| Crystal | Space group | Functional | Result |
|---|---|---|---|
| B3 ZnO | - | r2SCAN meta-GGA | unit-cell volume (8 atoms) 94.32 Å³ |
| ZnSe | P63/mmc | r2SCAN+rVV10 | unit-cell volume (Z = 2) 75.14 Å³ |